At the r2SCAN level, LiScTaCoCu₂Al₃ (Pm, no. 6) shows a unit-cell volume (Z = 1) of 135.3 Å³. According to PET-OMat-S (machine-learned potential), CsTiBr₃ (P6₃/mmc, no. 194) has a cell volume V of 334.1 Å³ and a number of atoms in the cell of 10. According to r²SCAN+rVV10, RbBS₂ (R3̄c, no. 167) has a volume of the conventional unit cell (hexagonal axes) of 1907 Å³ and a number of atoms in the cell of 72. At the r2SCAN level, ScTiGe (I4/mmm, no. 139) shows a unit-cell volume (12 atoms) of 224.4 Å³ and a volume per atom of 18.70 Å³.